{"formula": "Ru₂SiSr", "sg": "Cmcm, #63", "xc": "r²SCAN", "volume of the unit cell (16 atoms) [Å³]": 305.6}
{"formula": "BiO₉P₃", "sg": "P2₁/c, #14", "xc": "r²SCAN", "unit cell volume (Z = 4) [Å³]": 686.4}
{"formula": "Ba₂CaS₄Sr", "sg": "Imma, #74", "xc": "r²SCAN", "volume of the unit cell [Å³]": 932.3, "number of formula units Z": 4}
{"formula": "CoFe₂Ni", "sg": "Cmmm, #65", "xc": "GGA-PBE", "volume of the unit cell (8 atoms) [Å³]": 90.63}